ScCu₂Al (Fm-3m)
functional: LDA
unit cell volume: 222.4 Å³
number of atoms in the cell: 16

ordered In₀.₅Al₀.₂₅Ga₀.₂₅P₀.₅As₀.₅ (Fmm2)
functional: rev-vdW-DF2
unit cell volume: 797.6 Å³
number of atoms in the cell: 32